Simulation summary

Compound; Symmetry; Case; experimental value; Theory; Remark; Computed smallest direct gap [eV]
HfO2 (hafnium oxide); Pca21, no. 29; (100) face, 10.5 Å film; bulk HfO2 (phase not stated): smallest direct gap 5.9 eV; HSE06; doubtful: the cells may differ in a second way, such as a distortion that only some of them made, so their differences needn't come from the stated change; 5.630